Within r2SCAN+U, Li5PuO5 (C2/m) is found to have an energy above the convex hull of 18 meV atom⁻¹ and a density of 4.95 g cm⁻³.

TlBa2InO5 (Ima2) was studied in r2SCAN, where its energy above the convex hull equals 0.0 meV atom⁻¹, its cohesive energy equals 4.59 eV atom⁻¹, its density equals 7.19 g cm⁻³ and its E_form (SOC) equals -2.058 eV atom⁻¹.

Within r2SCAN, Rb₂Pb(OH)₆ (No. 148) is found to have an energy above the convex hull of 0.0 meV atom⁻¹, a cohesive energy of 3.62 eV atom⁻¹, a density of 4.51 g cm⁻³ and an E_form (SOC) of -1.240 eV atom⁻¹.

K3Re2OBr10 (I422) was studied in r2SCAN+rVV10, where its energy above the convex hull equals 42 meV atom⁻¹, its cohesive energy equals 3.40 eV atom⁻¹, its density equals 4.63 g cm⁻³ and its E_form (SOC) equals -1.124 eV atom⁻¹.